Calculated properties

Am5S6 [C2/m] by r²SCAN+rVV10 → DOS at EF with SOC 0.76 per eV per atom
P2Ru2Yb [I4/mmm] by DFT (r2SCAN) → DOS at EF with SOC 0.75 per eV per atom
Hf3C2N [Immm] by DFT (r2SCAN) → DOS at EF with SOC 0.18 per eV per atom, cohesive energy Ec including the spin-orbit interaction 7.77 eV per atom
BrHgIn [P4/nmm] by r²SCAN+rVV10 → DOS at EF with SOC 0.12 per eV per atom